Computed values

At the r2SCAN+D3(BJ) level, AlIn₂Se₂S₂ in C2/m, monoclinic shows a conventional cell volume (14 atoms) of 303.1 Å³ and a volume per atom of 21.65 Å³. According to DFT (PBEsol), ZrFeC₂ in P4/nmm, tetragonal has a conventional cell volume of 79.94 Å³ and a number of formula units Z of 2. According to PBE+D3(BJ), TlInTe3 in R3m has a conventional cell volume (hexagonal axes) of 453.0 Å³ and a number of formula units Z of 3. At the r2SCAN+rVV10 level, SrHf₃S₆ in C2/m, monoclinic shows a conventional cell volume of 474.0 Å³ and a number of formula units Z of 2.